Formula  Space group  Theory  Result
ZrTaSi  I4/mmm, tetragonal  DFT (r2SCAN)  unit cell volume (12 atoms) 217.7 Å³; volume per atom 18.14 Å³
BaTa₂Se₆  P-31m, trigonal  BLYP  unit cell volume 295.2 Å³; number of formula units Z 1
CoPtZnO₄  Imma, orthorhombic  PET-OMat-S (machine-learned potential)  unit cell volume 322.9 Å³; number of atoms in the cell 28
Mn₂Co₃Al  Cmmm, orthorhombic  DFT (r2SCAN)  unit cell volume 136.7 Å³; number of formula units Z 2
NbWC₂  Pmm2, orthorhombic  DFT (PBEsol)  unit cell volume 43.19 Å³; number of formula units Z 1
cubic perovskite TlMnCl3  Pm-3m  r²SCAN+D4  unit cell volume (Z = 1) 123.4 Å³
LaScAl2  P4/mmm  DFT (r2SCAN)  unit cell volume 93.04 Å³; number of atoms in the cell 4; volume per atom 23.26 Å³
Cd₄HgSTe₄  R3m, rhombohedral  PBEsol+D3  unit cell volume (hexagonal axes) 954.9 Å³; number of formula units Z 3
Y₃Pd₂In₃  P-62m, hexagonal  DFT (r2SCAN)  unit cell volume (Z = 1) 187.0 Å³; volume per atom 23.38 Å³
TiPdPt₁₄  P4/mmm, tetragonal  DFT (r2SCAN)  unit cell volume (Z = 1) 243.2 Å³
tolbachite (copper(II) chloride)  C2/m, monoclinic  DFT (r2SCAN)  unit cell volume 137.2 Å³; number of atoms in the cell 6; volume per atom 22.87 Å³
ZrSnSe₄  P-3m1, trigonal  DFT (r2SCAN)  unit cell volume 164.0 Å³; number of atoms in the cell 6